formula, symmetry, theory, remark, result
BeCd2Se3, P3m1, PBEsol, -, cell volume (12 atoms) 290.3 Å³; volume per atom 24.19 Å³
VCl3, R-3, r²SCAN, -, "cell volume (hexagonal axes, Z = 6) 592.8 Å³; volume per atom 24.70 Å³"
NHCl4, P-1, r2SCAN+rVV10, -, cell volume (12 atoms) 257.4 Å³; volume per atom 21.45 Å³
Hf2TiC3, "Immm, #71", PET-OMat-S (machine-learned potential), -, cell volume 141.7 Å³; number of atoms in the cell 12
Sr4AuCd3, "Pmm2, #25", HSE06, -, cell volume (Z = 1) 278.5 Å³
Zn8S2TeSe5, "Pm, #6", PBEsol, -, cell volume 356.0 Å³; number of formula units Z 1
TiGeO4, "I41/amd, #141", MACE-MPA-0 (machine-learned potential), -, cell volume (24 atoms) 258.9 Å³; volume per atom 10.79 Å³
anatase HfO2, "I41/amd, #141", PBEsol, doubtful, cell volume 165.1 Å³; number of atoms in the cell 12; volume per atom 13.76 Å³
Li2ZnO2, "I-4, #82", HSE06, -, cell volume (20 atoms) 194.4 Å³; volume per atom 9.720 Å³
CoPd, "P4/mmm, #123", MEAM (force field), -, cell volume 25.84 Å³; number of atoms in the cell 2; volume per atom 12.92 Å³
NaScMo2O8, "C2/c, #15", r²SCAN, -, cell volume (48 atoms) 751.2 Å³
half-Heusler ThRhSb, -, MACE-MPA-0 (machine-learned potential), -, cell volume (12 atoms) 299.1 Å³
MgZn3O4, Pm, r²SCAN, -, cell volume 189.7 Å³; number of atoms in the cell 16; volume per atom 11.85 Å³
Be2RuPt, "P4/mmm, #123", PBEsol, -, cell volume 43.19 Å³; number of atoms in the cell 4
ZnGa2SiAsP3, Cm, MACE-MPA-0 (machine-learned potential), -, cell volume (16 atoms) 333.5 Å³
PbCaTi2O6, "P4/mmm, #123", PBE, -, cell volume (Z = 1) 121.3 Å³
HgZnS2, "P63mc, #186", PET-OMat-S (machine-learned potential), -, cell volume 187.4 Å³; number of formula units Z 2; volume per atom 23.42 Å³
SrCd2As2, "P-3m1, #164", AM05, -, cell volume 126.5 Å³; number of atoms in the cell 5
CdCN2, I-42d, r²SCAN, -, cell volume (32 atoms) 534.1 Å³
MgMo4AlC2, "P-6m2, #187", PBEsol, -, cell volume 108.6 Å³; number of formula units Z 1; volume per atom 13.57 Å³
elpasolite Cs2LiYCl6, -, PBEsol, -, cell volume (Z = 4) 1111 Å³; volume per atom 27.77 Å³
AgAuF6, "P42/mcm, #132", PBE, -, cell volume (16 atoms) 230.1 Å³
Rb6Cl5Br, "Cmmm, #65", PBEsol, -, cell volume (Z = 2) 720.9 Å³; volume per atom 30.04 Å³
LaAgO2, P-6m2, SevenNet-0 (machine-learned potential), -, cell volume (4 atoms) 74.37 Å³